Computed values

Compound & Symmetry & Theory & Remark & Result \\
\hline
VFePdNi & P2/m & PBEsol+SOC & another spin order may be lower & total spin moment per formula unit 2.50 μB \\
SnBe$_2$SiP$_4$ & I$\bar{4}$ & DFT-r2SCAN & - & magnetic moment 0.00 μB/formula unit \\
Mn$_2$BaAs$_2$ & I4/mmm & DFT (LDA) & - & net moment 0.00 μB/formula unit \\
Ga$_6$In$_9$TlK$_2$O$_{24}$ & C2/m & DFT-r2SCAN & - & magnetic moment 0.00 μB per formula unit \\
Fe$_2$K$_4$O$_3$ & Ama2 & DFT-r2SCAN & - & net magnetic moment 0.00 μB/formula unit \\
EuFe6Co6C6 & R-3m & PBE+U & another spin order may be lower & magnetic moment 0.82 μB/formula unit \\
Zn$_4$TeI$_6$ & F$\bar{4}$3m & DFT-r2SCAN & - & net magnetic moment per f.u. 0.00 μB \\
Ba2Ta5O9 & P4/mmm & DFT-r2SCAN & - & magnetic moment per formula unit 0.00 μB \\
Zn$_3$Zr$_4$ & P6/mmm & DFT-r2SCAN & - & total spin moment per formula unit 0.00 μB \\
Rh$_4$Sc$_3$Sb$_3$ & Imm2 & DFT-r2SCAN & - & magnetic moment per formula unit 0.00 μB \\
MnBO$_3$ & C2/c & DFT-r2SCAN & - & net magnetic moment 0.00 μB/formula unit \\
BiPt$_2$Mg$_2$Sb & I$\bar{4}$2d & DFT-r2SCAN & - & total spin moment 0.00 μB per formula unit \\